Zr3Rh4P4 (Immm, orthorhombic)
functional: DFT-r2SCAN
unit cell volume (Z = 2): 332.9 Å³

Ge2SSe (R-3m, rhombohedral)
functional: DFT-PBEsol
unit cell volume (hexagonal axes): 485.7 Å³
number of atoms in the cell: 24
volume per atom: 20.24 Å³

TlCa3F4 (P4/mmm, tetragonal)
functional: DFT-PBE
unit cell volume (Z = 1): 148.8 Å³

α-niobium dioxide
functional: DFT-HSE06
unit cell volume (96 atoms): 1116 Å³

NaZnPSe4 (I-4, tetragonal)
functional: r2SCAN+rVV10
unit cell volume: 377.6 Å³
number of atoms in the cell: 14

HgZnTe2 (P-4m2, tetragonal)
functional: PET-OMat-S (machine-learned potential)
unit cell volume (4 atoms): 132.2 Å³

Mg3Cd (Pm-3m, cubic)
functional: CHGNet 0.3.0 (machine-learned potential)
unit cell volume: 88.15 Å³
number of formula units Z: 1

Fe2InN (P63/mmc)
functional: SevenNet-0 (machine-learned potential)
unit cell volume (Z = 2): 101.0 Å³
volume per atom: 12.62 Å³

Ag5Cl4Br (I4/mmm, tetragonal)
functional: GFN1-xTB (tight binding)
unit cell volume: 449.1 Å³
number of atoms in the cell: 20

Ru2FeNi (C2/m, monoclinic)
functional: MACE-MPA-0 (machine-learned potential)
unit cell volume: 102.5 Å³
number of atoms in the cell: 8
volume per atom: 12.81 Å³

HfRuSn (F-43m)
functional: PET-OMat-S (machine-learned potential)
unit cell volume: 255.9 Å³
number of formula units Z: 4

Ca2Cr6P5 (I4/mmm)
functional: DFT-PBE
unit cell volume: 401.7 Å³
number of atoms in the cell: 26

Lu4Sc2CoO12 (P1)
functional: DFT-r2SCAN
unit cell volume: 223.4 Å³
number of atoms in the cell: 19

MnSn(BO3)2 (R-3, rhombohedral)
functional: DFT-r2SCAN
unit cell volume (hexagonal axes): 302.7 Å³
number of atoms in the cell: 30
volume per atom: 10.09 Å³

Lu3InC6N12 (R3, rhombohedral)
functional: DFT-HSE06
unit cell volume (hexagonal axes, Z = 3): 998.1 Å³
volume per atom: 15.12 Å³

Co2GeSi (P21/m, monoclinic)
functional: DFT-PBEsol
unit cell volume: 95.98 Å³
number of formula units Z: 2
volume per atom: 12.00 Å³